Calculated properties

1. amorphous Hf18.18N18.18O45.45Si18.18, point defect K_i: DFT-HSE06 (remark: this method failed its lab check in oxides; a learned potential made the glass; the carrier often lies away from the defect) standard deviation over sites of the +1/0 transition level above the valence band edge 0.27 eV
2. glassy indium-gallium-zinc-oxygen (14.3 at.% In, 14.3 at.% Ga, 14.3 at.% Zn and 57.1 at.% O), arsenic dopant on a gallium site: DFT-HSE06 (remark: this method failed its lab check; a learned potential made the glass) standard deviation over sites of the +1/0 transition level above the valence band edge 0.34 eV, standard deviation over sites of the +2/0 transition level above the valence band edge 0.30 eV
3. amorphous Sc2O3, Mg on Sc's site: DFT-HSE06 (remark: this method failed its lab check; a learned potential made the glass; the carrier often lies away from the defect) standard deviation over sites of the 0/-1 transition level above the valence band edge 0.13 eV
4. amorphous TiO2, interstitial N: DFT-HSE06 (remark: this method failed its lab check; a learned potential made the glass) standard deviation over sites of the +1/0 transition level above the valence band edge 0.16 eV, standard deviation over sites of the 0/-1 transition level above the valence band edge 0.27 eV, standard deviation over sites of the -1/-2 transition level above the valence band edge 0.29 eV, standard deviation over sites of the -2/-3 transition level above the valence band edge 0.62 eV, standard deviation over sites of the 0/-2 transition level above the valence band edge 0.16 eV, standard deviation over sites of the -1/-3 transition level above the valence band edge 0.38 eV
5. amorphous O66.67Si33.33, point defect Se_Si: DFT-HSE06 (remark: this method failed its lab check; a learned potential made the glass; HSE06 spreads holes too much in silica) standard deviation over sites of the +2/+1 transition level above the valence band edge 0.24 eV, standard deviation over sites of the +1/0 transition level above the valence band edge 0.21 eV, standard deviation over sites of the 0/-1 transition level above the valence band edge 0.39 eV
6. amorphous Hf33.33O66.67, point defect Os_Hf: DFT-HSE06 (remark: this method failed its lab check; a learned potential made the glass) standard deviation over sites of the +2/+1 transition level above the valence band edge 0.15 eV, standard deviation over sites of the +1/0 transition level above the valence band edge 0.13 eV, standard deviation over sites of the 0/-1 transition level above the valence band edge 0.22 eV, standard deviation over sites of the -1/-2 transition level above the valence band edge 0.16 eV
7. amorphous O75W25, point defect Re_W: DFT-HSE06 (remark: this method failed its lab check; a learned potential made the glass; the carrier often lies away from the defect) standard deviation over sites of the -1/-2 transition level above the valence band edge 0.22 eV, standard deviation over sites of the -2/-3 transition level above the valence band edge 0.16 eV, standard deviation over sites of the 0/-2 transition level above the valence band edge 0.26 eV